Within LDA, Mg2TeSe (space group P4/mmm) is found to have a unit cell volume of 89.74 Å³ and a number of atoms in the cell of 4.

Within r2SCAN, AlScLa2O6 (space group R-3) is found to have a conventional cell volume (hexagonal axes, Z = 3) of 361.8 Å³.

TaMo2 (space group Fd-3m) was studied in optB88-vdW, where its unit cell volume equals 410.3 Å³ and its number of formula units Z equals 8.

Within EAM (force field), Al2CuCo (space group Cmme) (remark: doubtful: it relaxed to a cell whose proportions differ from the given one's by over 8%) is found to have a cell volume V of 226.9 Å³ and a number of atoms in the cell of 16.

Within r²SCAN+rVV10, HfTi2Ru (space group P4/mmm) is found to have a cell volume (Z = 1) of 67.17 Å³.

Within r²SCAN+U, O3-sodium cobalt oxide (space group R-3m) is found to have a unit cell volume (hexagonal axes, Z = 3) of 111.6 Å³.

Al2PAs (space group R3m) was studied in BLYP, where its unit cell volume (hexagonal axes) equals 275.6 Å³ and its number of formula units Z equals 3.

Within PBEsol, stannite Cu2HgSiTe4 (space group I-42m) is found to have a unit cell volume (Z = 2) of 436.8 Å³.

Within PET-OMat-S (machine-learned potential), bcc iron is found to have a conventional cell volume (2 atoms) of 22.77 Å³.

Sn2Te (space group P21/m) was studied in rVV10, where its unit cell volume equals 227.3 Å³ and its number of formula units Z equals 2.

NiTa2S5 (space group Cmcm) was studied in PBE, where its cell volume (32 atoms) equals 724.5 Å³.

Tl2Cu2SnTe4 (space group Fmm2) was studied in r2SCAN, where its unit cell volume (36 atoms) equals 1051 Å³.

PbCd4S5 (space group I4/mmm) was studied in r²SCAN+SOC, where its unit-cell volume (Z = 2) equals 430.9 Å³.

Within HSE06, IrNb5 (space group Cmmm) is found to have a unit-cell volume of 204.0 Å³, a number of formula units Z of 2 and a volume per atom of 17.00 Å³.

Within r2SCAN, PtCsF6 (space group R-3m) is found to have a volume of the conventional unit cell (hexagonal axes) of 439.4 Å³ and a number of formula units Z of 3.

Au2BaSiS4 (space group I222) was studied in r²SCAN+rVV10, where its unit cell volume equals 383.8 Å³ and its number of atoms in the cell equals 16.

Within r2SCAN, Zr4NiGe (space group I422) is found to have a conventional cell volume of 231.1 Å³, a number of formula units Z of 2 and a volume per atom of 19.26 Å³.

AlInSb2 (space group Cmmm) was studied in PET-OMAD-S (machine-learned potential), where its conventional cell volume equals 206.9 Å³ and its number of atoms in the cell equals 8.

Within PBEsol, In2Ga3AlAs6 (space group P-4m2) is found to have a unit cell volume of 293.3 Å³ and a number of atoms in the cell of 12.

cubic cesium calcium bromide was studied in PBEsol, where its cell volume V equals 180.0 Å³ and its number of formula units Z equals 1.

PdSr2Ba2 (space group P4/mmm) was studied in rMS-RPBEl, where its unit cell volume equals 254.7 Å³ and its number of formula units Z equals 1.

Within r2SCAN, Co4FeMn3As2 (space group I4/mmm) is found to have a unit cell volume (20 atoms) of 265.0 Å³.

Within HSE06, MgNbZn2 (space group Fm-3m) is found to have a cell volume (16 atoms) of 262.0 Å³.

Within r²SCAN+U, PbCuCoF6 (space group C2/c) is found to have a unit-cell volume of 523.4 Å³, a number of atoms in the cell of 36 and a volume per atom of 14.54 Å³.

Within r2SCAN, GaCd2CuS4 (space group I-4) (remark: doubtful: two programs disagree under PBEsol) is found to have a unit-cell volume (16 atoms) of 347.6 Å³.

Within PET-OMat-S (machine-learned potential), HfTi2MnO6 (space group R3) is found to have a unit cell volume (hexagonal axes) of 344.6 Å³, a number of atoms in the cell of 30 and a volume per atom of 11.49 Å³.

Ni3Pd3FeV (space group P-4m2) was studied in PBEsol, where its unit cell volume equals 99.39 Å³ and its number of formula units Z equals 1.

Within rVV10, HfSnTe4 (space group C2/m) is found to have a unit-cell volume of 392.9 Å³ and a number of formula units Z of 2.

Within optB88-vdW, CuTi2Ge (space group P4/mmm) is found to have a conventional cell volume of 59.46 Å³ and a number of atoms in the cell of 4.

Within r²SCAN+U, IrCrCuO6 (space group Cc) is found to have a volume of the unit cell (36 atoms) of 377.6 Å³ and a volume per atom of 10.49 Å³.

La12GeSi5 (space group Immm) was studied in r2SCAN, where its unit-cell volume (36 atoms) equals 1073 Å³ and its volume per atom equals 29.81 Å³.

Mn2KAsS (space group Cmcm) was studied in r2SCAN, where its conventional cell volume (20 atoms) equals 461.2 Å³ and its volume per atom equals 23.06 Å³.